DFT results

Mg2Sb2O7 (space group Fd-3m) / DFT (r2SCAN) / net moment: 0.00 μB/atom
stringhamite (CaCuSiO₄·H₂O) / r2SCAN+U / net moment: 0.00 μB/atom
cobalt oxyfluoride (space group P2₁/m, monoclinic) / r2SCAN+U+rVV10 / net moment: 0.00 μB/atom
iridium oxide (space group P4₂/mnm, tetragonal) / DFT (r2SCAN) / net moment: 0.00 μB/atom
Cu₆BiO₈ (space group Fm3̄m, cubic) / r2SCAN+U / net moment: 0.00 μB/atom
RuSr₂KO₅ (space group Immm, orthorhombic), (010) surface plane, 12.2 Å thick film / DFT-PBEsol (remark: not the ground state) / net moment: 0.25 μB/atom
Ba6Mg23 (space group Fm-3m) / DFT (r2SCAN) (remark: the magnetic order is undecided) / net moment: 0.03 μB/atom
MgYLa₂ (space group P4/mmm, tetragonal) / DFT (r2SCAN) / net moment: 0.00 μB/atom
FeCaGe₂ (space group P2₁/m, monoclinic) / DFT (r2SCAN) / net moment: 0.00 μB/atom
AgPd₆V (space group P4/mmm, tetragonal) / DFT (r2SCAN) / net moment: 0.00 μB/atom
Al₂MgTeSe₃ (space group P1, triclinic) / r2SCAN+rVV10 / net moment: 0.00 μB/atom
Nb₂CoCa₂O₈ (space group C2/c, monoclinic) / r2SCAN+U / net moment: 0.23 μB/atom
Pt₂Na₂As (space group C2/c, monoclinic) / DFT (r2SCAN) / net moment: 0.00 μB/atom
Y₄As₃Se (space group Pm3̄m, cubic) / r2SCAN+rVV10 / net moment: 0.00 μB/atom
Al₂PtNi₂CoMn₂ (space group P4̄m2, tetragonal) / DFT (r2SCAN) / net moment: 1.28 μB/atom
rhombohedral vanadium sesquioxide, +2.4% uniaxial deformation along [0001] / DFT (LDA) / net moment: 0.49 μB/atom